Calculated properties

According to HSE06, tetragonal Fe<sub>2</sub>PtAlC [P4/mmm] (remark: another spin order may be lower) has a total magnetic moment per formula unit of 5.14 μB.